Computed values

MgIr2Ga3 [Cmmm] by r2SCAN meta-GGA => Re(ε) at 633 nm -4.6, imaginary relative permittivity (2nk) at 633 nm 5.2
tetragonal Nb<sub>5</sub>H<sub>4</sub> [I4/m, tetragonal] by r2SCAN meta-GGA => Re(ε) at 633 nm 1.9, imaginary relative permittivity (2nk) at 633 nm 23
monoclinic Ag<sub>6</sub>Au<sub>2</sub>Ga [C2/m, monoclinic] by r2SCAN meta-GGA => Re(ε) at 633 nm -15, imaginary relative permittivity (2nk) at 633 nm 8.1
tetragonal ScPd<sub>2</sub>Cu [P4/mmm, tetragonal] by r2SCAN meta-GGA => Re(ε) at 633 nm 9.3, imaginary relative permittivity (2nk) at 633 nm 32
tetragonal LaNi<sub>2</sub>Cu<sub>2</sub> [I4/mmm, tetragonal] by r2SCAN meta-GGA => Re(ε) at 633 nm 0.80, imaginary relative permittivity (2nk) at 633 nm 23
orthorhombic BaSr<sub>3</sub>Au<sub>3</sub> [Cmcm, orthorhombic] by r2SCAN meta-GGA => Re(ε) at 633 nm -7.0, imaginary relative permittivity (2nk) at 633 nm 7.8
tetragonal MgIr<sub>4</sub>Al<sub>3</sub> [P4/mmm, tetragonal] by r2SCAN meta-GGA => Re(ε) at 633 nm 2.1, imaginary relative permittivity (2nk) at 633 nm 15
orthorhombic Sc<sub>3</sub>RuIn [Fmmm, orthorhombic] by r2SCAN meta-GGA => Re(ε) at 633 nm 2.4, imaginary relative permittivity (2nk) at 633 nm 20
orthorhombic Ni<sub>2</sub>ZnIn<sub>2</sub> [Immm, orthorhombic] by r2SCAN meta-GGA => Re(ε) at 633 nm -0.47, imaginary relative permittivity (2nk) at 633 nm 16
GaSnBi2 [P4/mmm] by r2SCAN+rVV10 => Re(ε) at 633 nm -27, imaginary relative permittivity (2nk) at 633 nm 34
monoclinic SbAs<sub>2</sub>P [Pm, monoclinic] by r2SCAN+rVV10 => Re(ε) at 633 nm 21, imaginary relative permittivity (2nk) at 633 nm 20
tetragonal TiNi<sub>9</sub>Zn<sub>2</sub> [P4/mmm, tetragonal] by r2SCAN meta-GGA => Re(ε) at 633 nm -16, imaginary relative permittivity (2nk) at 633 nm 27